First-principles data

[r²SCAN+D3(BJ)-ATM] SrRhO₆I in #149: unit-cell volume (Z = 1) = 125.4 Å³, volume per atom = 13.94 Å³
[r2SCAN meta-GGA] W₂Cr₃Mo in #38: unit-cell volume = 164.3 Å³, number of atoms in the cell = 12